With r2SCAN meta-GGA, we obtain for Y2MoO5 (space group P-1) (remark: the magnetic order is undecided) a net moment of 0.0 μB/atom.
Calculations on lithiated spinel LiTiO₂ (treated as non-magnetic) with r2SCAN meta-GGA yield an energy of formation of -2.8 eV/atom.
Calculations on Cs2RbOCl (space group Cmcm) with r2SCAN+rVV10 yield an electrons per atom (filled shells, Cs 5p) of 5.9, a band centre from the valence band top (filled shells, Cs 5p) of -8.79 eV, an electrons per atom (filled shells, Rb 4p) of 6.0, a band centre from the valence band top (filled shells, Rb 4p) of -11.55 eV, an electrons per atom (filled shells, O 2p) of 5.4 and a band centre from the valence band top (filled shells, O 2p) of -0.32 eV.
Calculations on an Agᵢ center in TiSiO₄ (space group No. 216) with r2SCAN meta-GGA yield a binding energy of one added Ag atom of -2.56 eV, a volume that one added Ag atom takes up of -8.4 Å³ and a change of the cell's net moment with one Ag atom added of 1 μB.
Calculations on ErMn₂Ge₂ (space group No. 139) with r2SCAN meta-GGA yield a mean Bader basin volume (Er) of 16.6 Å³, a mean Bader basin volume (Mn) of 13.9 Å³ and a mean Bader basin volume (Ge) of 22.2 Å³.
Calculations on In₄GeS₄ (space group No. 205) (at a temperature of 300 K) with r2SCAN meta-GGA yield a frequency below which heat is carried in 100 nm grains (50%) of 33 cm-1 and a frequency below which heat is carried in 100 nm grains (90%) of 77 cm-1.
Calculations on the (110) surface plane of CrMn₂Ni (space group No. 225) (film 6.0 angstroms in thickness) with r2SCAN meta-GGA yield a work function of 4.2 eV.
With r2SCAN meta-GGA, we obtain for BeCdSnO4 (space group I-4) an energy of formation of -1.9 eV/atom.